Computed values

MnRhO4 [Cmmm] by r2SCAN+U → unit-cell volume 118.6 Å³, number of atoms in the cell 12, volume per atom 9.880 Å³
TaAg2Al2Ge [I4/mmm] by r2SCAN → volume of the unit cell 405.8 Å³, number of formula units Z 4, volume per atom 16.91 Å³